Computed values

r²SCAN predicts that Ba$_{6}$Ge$_{2}$N in P2$_{1}$/c, no. 14 has an electrons outside the atoms per formula unit of 0.33.
r²SCAN gives Sc$_{3}$ZnIn in Cmcm, no. 63 an electrons outside the atoms per formula unit of 0.23.
r²SCAN gives Sc12PdIn3 in P4/mmm an electrons outside the atoms per formula unit of 0.61.
r²SCAN gives Y$_{7}$S in Cmcm, no. 63 an electrons outside the atoms per formula unit of 0.34.
r²SCAN predicts that HfZrRh in P4/mmm, no. 123 has an electrons outside the atoms per formula unit of 0.19.
r²SCAN predicts that SrCaLa in P4/nmm has an electrons outside the atoms per formula unit of 0.02.
r²SCAN predicts that Ca6Ge2N in Fm-3m has an electrons outside the atoms per formula unit of 0.52.
r²SCAN gives Zr6O2N in Pnnm an electrons outside the atoms per formula unit of 0.24.